Task: estimate the PBE+D3 result for orthorhombic CaSiN2 (space group Pbca).
Answer: E_f -1.4 eV per atom

Task: estimate the HSE06 result for Pt2AsTe (space group P-6m2).
Answer: atomic volume 20 Å3/atom

Task: estimate the r2SCAN result for hexagonal NaAsO3NH3 (space group P6_3).
Answer: energy separation ΔE to the next valence band 0.00 eV

Task: estimate the WC result for rhombohedral ordered Rb1.5KLi0.5As (space group R-3m) (remark: doubtful: it includes the strain energy of another functional's geometry).
Answer: E_f -0.5 eV per atom

Q: What does LDA give for rhombohedral ordered AlP0.25As0.25Sb0.5 (space group R3m)?
A: The E_f is -0.3 eV per atom.

Task: estimate the r2SCAN+rVV10 shifted to the HSE06 gap result for YTa6Cl18 (space group R-3).
Answer: absorption coefficient at 589 nm from direct transitions 1.3 per μm

Q: What does r2SCAN shifted to the HSE06 gap give for triclinic Li9CrN5 (space group P-1)?
A: The refractive index n (λ → ∞) is 2.32, the electronic dielectric constant is 5.40, the refractive index at 589 nm is 2.60, the birefringence Δn at long wavelengths is 0.027, the birefringence at 589 nm is 0.062 and the direct absorption onset at α = 1 μm⁻¹ is 2.29 eV.

Task: estimate the LDA result for the (1 1 0) surface plane of monoclinic Pt5Al (space group C2/m) (thickness t = 10.9 Å).
Answer: density of states within about 0.2 eV of the Fermi energy 1.008 states/eV per atom